Calculated properties

Calculations on CdBeS2 in Pmc21 with r2SCAN yield a Cd RMS displacement per axis at 298 K of 0.107 Å, a Be RMS displacement per axis at 298 K of 0.100 Å and a S RMS displacement per axis at 298 K of 0.090 Å. Calculations on a substitutional vanadium impurity at the Zr site in Pb2ZrTiO6 (PZT 50/50) in R3m with HSE06 yield a zero-phonon line energy E_ZPL for capture of an electron by the defect with charge +1 of 2.15 eV, a Franck-Condon shift d_FC for capture of an electron by a center of charge +1 of 1.12 eV, an avg. phonon energy (e⁻ capture at q = +1) of 84 meV, a classical barrier for nonradiative electron capture in the +1 charge state of 0.24 eV, an emission peak energy for radiative electron capture in charge state +1 of 1.03 eV and a luminescence band width at 300 K for capture of an electron by the defect with charge +1 of 0.75 eV. Calculations on AlMoO4 in Cmmm with r2SCAN yield a V/N of 9.9 A^3/atom. Calculations on PbS in Cmcm with r2SCAN+rVV10 shifted to the HSE06 gap yield a computed optical absorption onset relative to E_g of 0.12 eV, a direct absorption onset at α = 10 μm⁻¹ of 2.27 eV, an absorption coefficient at 589 nm from direct transitions of 4.0 per μm and an ideal solar cell efficiency for a 0.5 μm thick absorber with direct absorption only of 25.4 %. With r2SCAN, we obtain for FeGa2Se3S in P1 a nearest-neighbour bond length d(Ga–S) of 2.30 Å, a nearest-neighbour bond length d(Fe–S) of 2.33 Å and a nearest-neighbour bond length d(Ga–Se) of 2.41 Å. With r2SCAN+rVV10, we obtain for TaSe3 in P21/m a ΔE_f of -0.72 eV per atom. With HSE06, we obtain for Zn3P2O8 in P-1 (-0.75% uniaxial strain along [010]) a distance from P to its farthest first-shell neighbor of 1.550 Å and an average Poisson strain of 0.279 %. Calculations on Mo2O3(PO4)2 in Pnma with r2SCAN yield an electron density-of-states effective mass of 5.1 mₑ, a N_c at 300 K of 2.9e+20 cm⁻³, an energy separation to the next conduction band of 0.00 eV, an effective mass (holes) of 11 mₑ, a density of states effective mass of holes of 13 mₑ and a valence band effective density of states N_v at 300 K of 1.1e+21 cm⁻³. With GW (G0W0 from r2SCAN), we obtain for Ga7P3As3Sb in R3m a computed band gap of 0.87 eV. Calculations on BaPaS3 in Pnma with r2SCAN+rVV10 yield a computed band gap of 0.76 eV. Calculations on Sr2NiPdGa4 in Amm2 with r2SCAN yield an imaginary part of the dielectric constant due to interband transitions at 0.5 eV of 64, an imaginary part of the dielectric constant due to interband transitions at 0.75 eV of 55, an imaginary part of the dielectric constant due to interband transitions at 1 eV of 36, an imaginary part of the dielectric constant due to interband transitions at 1.25 eV of 24, an imaginary part of the dielectric constant due to interband transitions at 1.5 eV of 19 and an imaginary part of the dielectric constant due to interband transitions at 2 eV of 9.1. With HSE06, we obtain for Rb2LaF6 in P-62m a computed spin-resolved band gap (one channel) of 9.55 eV. With PBEsol, we obtain for Au2Ag2SnBi in I4mm an incompressibility of 98 GPa. With r2SCAN, we obtain for W2RhPt in P4/mmm an intensity reflection coefficient at 450 nm of 59 %, an intensity reflection coefficient at 550 nm of 61 %, an intensity reflection coefficient at 633 nm of 62 % and an intensity reflection coefficient at 650 nm of 62 %. Calculations on CaLaCrSnO6 in Pc with r2SCAN+U and HSE06 (remark: signs depend on the cell's orientation) yield a piezoelectric stress coefficient e11 of 0.12 C/m2, a piezoelectric stress coefficient e12 of -0.14 C/m2, a piezoelectric stress coefficient e13 of -0.15 C/m2, a piezoelectric stress coefficient e15 of 0.00 C/m2, a piezoelectric stress coefficient e24 of 0.02 C/m2 and a piezoelectric stress coefficient e26 of -0.05 C/m2. With r2SCAN, we obtain for TiAl3 (titanium trialuminide) in I4/mmm a titanium 3d density of states at the Fermi energy per eV per titanium atom of 0.82 and an aluminum 3p density of states at the Fermi energy per eV per aluminum atom of 0.10.